Calculated properties

Task: estimate the DFT-r2SCAN result for Ta2Mo3N2 in I4/mmm.
Answer: net spin moment 0.00 μ_B/atom